{"compound": "dizirconium carbide", "space_group": "C2/m, no. 12", "method": "r2SCAN+rVV10", "conventional cell volume (Z = 2) [Å³]": 103.1}
{"compound": "Na₂TiWN₄", "space_group": "I4̄, no. 82", "method": "MACE-MPA-0 (machine-learned potential)", "unit cell volume [Å³]": 240.5, "number of atoms in the cell": 16}
{"compound": "ThUTe₂", "space_group": "P4/mmm, no. 123", "method": "PBE", "unit cell volume [Å³]": 110.3, "number of atoms in the cell": 4, "volume per atom [Å³]": 27.57}
{"compound": "ordered Sn₂Se₁.₅S₁.₅", "space_group": "P2/m, no. 10", "method": "rVV10", "volume of the conventional unit cell [Å³]": 255.9, "number of atoms in the cell": 10, "volume per atom [Å³]": 25.59}